First-principles data

1. YNi4P2 (space group P42/mnm): r2SCAN, harmonic top of the phonon spectrum by r2SCAN 387 cm⁻¹, lowest phonon among the waves that double the cell (negative if imaginary) by r2SCAN 81 cm⁻¹, ratio of the lowest phonon gap's upper edge to its lower (1 if there is no gap) by r2SCAN 1.21, harmonic heat capacity per volume at 298 K by r2SCAN 2.938 MJ/(m³·K)